- Cu2ZnSiTe4(110) with a Cu(110) overlayer: r²SCAN+rVV10 (remark: this method failed a lab check: work of separation) W_sep 1.51 J/m²